DFT results

| Compound | Space group | Theory | Remark | Result |
|---|---|---|---|---|
| C4H11NO3S | P21/c | r²SCAN+rVV10 | - | cell volume V 660.8 Å³; number of atoms in the cell 80 |
| ordered P2Se1.5S1.5 | P21 | r²SCAN+D3(BJ) | - | unit-cell volume 478.8 Å³; number of atoms in the cell 20 |
| Fe3Co3Pt2Ni2 | P4mm | EAM (force field) | doubtful: it relaxed to a cell whose proportions differ from the given one's by over 8% | cell volume (10 atoms) 116.4 Å³ |
| Mo2CoNiPt3 | P21/m | r2SCAN meta-GGA | - | cell volume 390.9 Å³; number of atoms in the cell 28 |
| K3Ce3ThSe8 | R-3m | r²SCAN+rVV10 | - | unit cell volume (hexagonal axes, Z = 3) 1491 Å³; volume per atom 33.13 Å³ |
| Ta4SnC2P | P-6m2 | MACE-MPA-0 (machine-learned potential) | - | unit-cell volume (8 atoms) 116.3 Å³ |
| ordered HgTe0.75S0.25 | I-42m | r2SCAN meta-GGA | - | unit cell volume 525.8 Å³; number of atoms in the cell 16 |
| B6Sb | R-3m | RPBE+D3 | - | cell volume V (hexagonal axes, 42 atoms) 435.0 Å³; volume per atom 10.36 Å³ |
| LuPO4 | P6222 | r2SCAN meta-GGA | - | conventional cell volume (18 atoms) 246.8 Å³ |
| GaAlAsSb | P3m1 | PW91 | - | cell volume V 108.0 Å³; number of atoms in the cell 4 |
| Te2Se | P63mc | r2SCAN meta-GGA | - | volume of the conventional unit cell (Z = 2) 191.6 Å³ |
| KCd(NO2)3 | R3 | r2SCAN meta-GGA | - | cell volume V (hexagonal axes, Z = 3) 450.4 Å³; volume per atom 13.65 Å³ |
| AgAlGeSe4 | I-4 | r²SCAN+rVV10 | - | unit-cell volume (14 atoms) 356.2 Å³ |
| NiCN2 | P63/mmc | DFT (PBE) | - | unit cell volume (8 atoms) 78.88 Å³ |
| Nd3Ga3Ge2O10S3 | P-62c | DFT (PBE) | - | unit cell volume (42 atoms) 664.4 Å³ |
| Pb2ZnSnTe4 | P4mm | r2SCAN meta-GGA | - | volume of the unit cell 254.5 Å³; number of formula units Z 1 |
| CsFe(SO4)2 | P-3 | r²SCAN+U | - | cell volume V (Z = 1) 184.4 Å³; volume per atom 15.37 Å³ |
| In4GeSb2Se | I-42m | DFT-LDA | - | unit cell volume (16 atoms) 491.4 Å³ |
| BaCaCuO3 | C2/m | r2SCAN meta-GGA | - | volume of the unit cell (24 atoms) 350.2 Å³; volume per atom 14.59 Å³ |
| LaRhPdSnSb | P4/nmm | r2SCAN meta-GGA | - | unit cell volume (10 atoms) 221.5 Å³ |
| Pt2SeS | Fmmm | r2SCAN meta-GGA | - | volume of the conventional unit cell (32 atoms) 644.7 Å³ |
| Ti3Co3IrAl | C2221 | r2SCAN meta-GGA | - | cell volume V 429.7 Å³; number of formula units Z 4 |
| RuNi | P3m1 | PET-OMat-S (machine-learned potential) | - | unit cell volume 74.98 Å³; number of atoms in the cell 6; volume per atom 12.50 Å³ |
| RaNbO3 | R-3m | r2SCAN meta-GGA | - | unit cell volume (hexagonal axes, 60 atoms) 898.8 Å³ |